First-principles data

| Compound | Space group | Functional | Conventional cell volume (3 atoms) [Å³] | Volume per atom [Å³] |
|---|---|---|---|---|
| In | P6/mmm | SCAN | 80.23 | 26.74 |